DFT results

With r2SCAN+rVV10, we obtain for vacancy-ordered double perovskite Rb2ZrI6 (space group Fm-3m) a unit cell volume of 1518 Å³, a number of atoms in the cell of 36 and a volume per atom of 42.17 Å³.

With PBE, we obtain for In$_{7}$As$_{3}$PSb$_{3}$ (space group P1, #1) a unit cell volume of 446.4 Å³ and a number of formula units Z of 1.

Calculations on fluorite-type tin dioxide with PBEsol yield a unit cell volume (12 atoms) of 132.1 Å³.

With PBE, we obtain for NiSc$_{2}$Ge (space group P2$_{1}$/m, #11) a unit cell volume (8 atoms) of 144.5 Å³.

Calculations on InSeCl$_{7}$ (space group P1, #1) with rev-vdW-DF2 yield a unit cell volume of 510.1 Å³ and a number of atoms in the cell of 18.

Calculations on CdK$_{2}$SiS$_{4}$ (space group C2, #5) with PBEsol (remark: doubtful: it relaxed to a cell whose proportions differ from the given one's by over 8%) yield a unit cell volume (Z = 2) of 411.0 Å³ and a volume per atom of 25.69 Å³.

With rMS-RPBEl, we obtain for PbNaSeI (space group R3m, #160) a unit cell volume (hexagonal axes, Z = 3) of 401.2 Å³.

With PBEsol, we obtain for Mo$_{2}$Zr$_{2}$SiGe (space group P2$_{1}$/m, #11) a unit cell volume of 201.4 Å³, a number of formula units Z of 2 and a volume per atom of 16.78 Å³.

With r²SCAN, we obtain for IrPtGeSi (space group Pmc21) a unit cell volume of 122.7 Å³ and a number of atoms in the cell of 8.

With vdW-DF-C09, we obtain for Sn$_{3}$Ni$_{3}$Sb (space group Cm, #8) a unit cell volume (Z = 2) of 251.3 Å³ and a volume per atom of 17.95 Å³.

With PET-MAD-S 1.6 (machine-learned potential), we obtain for indium(I) bromide (space group Pm$\bar{3}$m, #221) a unit cell volume (Z = 1) of 62.93 Å³.

With r2SCAN+rVV10, we obtain for Al$_{8}$Zn$_{16}$La$_{5}$Ba$_{2}$Na (space group P4/mmm, #123) a unit cell volume (32 atoms) of 693.8 Å³ and a volume per atom of 21.68 Å³.

Calculations on Hf3Ge2 (space group P4/mbm) with PBEsol yield a unit cell volume (10 atoms) of 183.2 Å³.

With r²SCAN, we obtain for Ba(OH)2·3H2O (space group Pnma) a unit cell volume of 507.9 Å³ and a number of atoms in the cell of 56.

With LDA, we obtain for SrAu2Te2 (space group P-3m1) a unit cell volume of 138.4 Å³, a number of formula units Z of 1 and a volume per atom of 27.68 Å³.

With HSE06, we obtain for SrLi$_{4}$Sb$_{2}$ (space group R$\bar{3}$m, #166) a unit cell volume (hexagonal axes) of 483.4 Å³ and a number of formula units Z of 3.

Calculations on Zn$_{4}$S$_{3}$Se (space group Amm2, #38) with LDA yield a unit cell volume of 307.2 Å³ and a number of formula units Z of 2.

Calculations on Sn$_{2}$ZnAgTa$_{2}$TiGe (space group I4, #79) with r²SCAN yield a unit cell volume (160 atoms) of 2947 Å³.

With r²SCAN, we obtain for In5P3As2 (space group R3m) a unit cell volume (hexagonal axes) of 804.7 Å³, a number of formula units Z of 3 and a volume per atom of 26.82 Å³.

Calculations on AuAg$_{5}$Ti$_{4}$ (space group Amm2, #38) with PBEsol yield a unit cell volume of 331.3 Å³ and a number of formula units Z of 2.

With r²SCAN, we obtain for ZnPtPd$_{2}$ (space group P4/mmm, #123) a unit cell volume (Z = 1) of 57.84 Å³ and a volume per atom of 14.46 Å³.

Calculations on LaNaSeS (space group C2/m, #12) with PBEsol yield a unit cell volume (16 atoms) of 418.9 Å³.

With r2SCAN+rVV10, we obtain for BaNa$_{4}$Sb$_{2}$ (space group R$\bar{3}$m, #166) a unit cell volume (hexagonal axes) of 652.9 Å³ and a number of formula units Z of 3.

With r2SCAN+rVV10, we obtain for C$_{10}$H$_{11}$NO$_{4}$ (space group P$\bar{1}$, #2) a unit cell volume (Z = 2) of 464.9 Å³.